First-principles data

CuAs$_{2}$O$_{6}$ (space group P$\bar{3}$1m) | PBEsol | cell volume 88.83 Å³ | number of atoms in the cell 9
NiCu$_{2}$Al$_{2}$ (space group Cm) | PBEsol | cell volume 121.6 Å³ | number of atoms in the cell 10
Ca$_{2}$SnSe$_{2}$S (space group Imm2) | PBEsol | cell volume 299.6 Å³ | number of atoms in the cell 12
TiRuAl$_{2}$ (space group Fm$\bar{3}$m) | PET-OMat-S (machine-learned potential) | cell volume (Z = 4) 235.1 Å³
Ta2PtAg3 (space group R-3m) | EAM (force field) | cell volume (hexagonal axes, Z = 3) 311.4 Å³
Pd$_{4}$Te$_{3}$Br$_{4}$ (space group P$\bar{1}$) | r²SCAN+rVV10 | cell volume 591.4 Å³ | number of formula units Z 2
moncheite (PtTe$_{2}$) | rVV10 | cell volume 79.73 Å³ | number of formula units Z 1 | volume per atom 26.58 Å³
rutile GeO2 (space group P42/mnm) | optB86b-vdW | cell volume 57.18 Å³ | number of formula units Z 2
Tl2InCl3 (space group Cmmm) | WC | cell volume (12 atoms) 318.3 Å³
Ir2Ag5 (space group C2/m) | r²SCAN | cell volume 231.3 Å³ | number of formula units Z 2 | volume per atom 16.52 Å³
Ru (space group R$\bar{3}$m) | GFN1-xTB (tight binding) | cell volume (hexagonal axes) 126.8 Å³ | number of atoms in the cell 9
InBP$_{2}$ (space group P$\bar{4}$m2) | r²SCAN | cell volume 71.30 Å³ | number of atoms in the cell 4